Simulation summary

r²SCAN predicts that Sc4GaAlN2 (P-6m2) has an Al quadrupolar coupling constant CQ (absolute value) of 19.5 MHz, a max. NQR freq. (Al) of 5.85 MHz, a N-site Vzz of 0.37 ×10²¹ V/m², an EFG asymmetry parameter η at the N site of 0.00, a N quadrupolar coupling constant CQ (absolute value) of 0.181 MHz and a max. NQR freq. (N) of 0.136 MHz.